First-principles data

Within r2SCAN, BeMnF4 in I41/amd is found to have a volume of the conventional unit cell of 256.3 Å³, a number of formula units Z of 4 and a volume per atom of 10.68 Å³. BaSr₂Mg₂ in Cmcm was studied in r2SCAN, where its volume of the unit cell (20 atoms) equals 857.2 Å³ and its volume per atom equals 42.86 Å³. TiRhAs in F-43m was studied in SevenNet-0 (machine-learned potential), where its cell volume V equals 207.3 Å³, its number of atoms in the cell equals 12 and its volume per atom equals 17.28 Å³. orthorhombic YF₃ in Pnma was studied in vdW-DF3-opt2, where its unit cell volume (Z = 4) equals 191.8 Å³. Y₂PtSi in P2₁/m was studied in PBEsol, where its unit cell volume (Z = 2) equals 174.5 Å³. Li5NBr2 in Immm was studied in r2SCAN+rVV10, where its unit cell volume (16 atoms) equals 270.1 Å³. CaO was studied in TPSS, where its volume of the conventional unit cell (Z = 4) equals 112.0 Å³ and its volume per atom equals 14.00 Å³. Within r2SCAN, LiPu4O12 in C2/m is found to have a volume of the unit cell (34 atoms) of 520.5 Å³. InAs₃O₆ in P-1 was studied in r2SCAN, where its unit cell volume (20 atoms) equals 346.0 Å³. Within Stillinger-Weber (force field), CdZn₂S₂Se in Imm2 is found to have a unit cell volume of 268.0 Å³ and a number of atoms in the cell of 12. FeCrO4(OH) in C2/c was studied in r2SCAN+U, where its unit cell volume (32 atoms) equals 397.1 Å³. Sr₂Mg in P4/mmm was studied in r2SCAN, where its unit cell volume equals 261.1 Å³ and its number of atoms in the cell equals 6. Ba₃N₄ in Immm was studied in r2SCAN+rVV10, where its unit-cell volume (Z = 2) equals 328.9 Å³. La₄Ga₄O₄Se₃S₅ in Pm was studied in HSE06, where its volume of the conventional unit cell (20 atoms) equals 383.5 Å³. Within r2SCAN, Sc₂CAs in P6₃/mmc is found to have a volume of the unit cell (Z = 2) of 130.2 Å³. Within r2SCAN, MgCo₃Zn₂ in P4/mmm is found to have a cell volume of 157.7 Å³, a number of formula units Z of 2 and a volume per atom of 13.14 Å³. Within r2SCAN, HfNiH3 in Cmcm is found to have a volume of the conventional unit cell of 152.6 Å³ and a number of formula units Z of 4. Within r2SCAN, YPd₂O₄ in I4₁/a is found to have a unit-cell volume of 330.4 Å³ and a number of formula units Z of 4. Within r2SCAN, ordered Mg₀.₅Zn₀.₅O in P-3m1 is found to have a unit cell volume (12 atoms) of 114.1 Å³. hexagonal GaS was studied in vdW-DF3-opt2, where its unit-cell volume equals 174.1 Å³, its number of formula units Z equals 4 and its volume per atom equals 21.76 Å³. MnC₂N₂SeS in Cm was studied in vdW-DF2 (remark: not the ground state), where its unit-cell volume equals 282.1 Å³ and its number of formula units Z equals 2. Within r2SCAN, Fe3Ga in Pm-3n is found to have a conventional cell volume of 97.94 Å³, a number of formula units Z of 2 and a volume per atom of 12.24 Å³. ThNi₂Zn in R-3m was studied in r2SCAN, where its unit cell volume (hexagonal axes, Z = 3) equals 204.7 Å³. Within PBEsol, Cs₂SrZnBi₂ in P-4m2 is found to have a unit cell volume (6 atoms) of 243.2 Å³.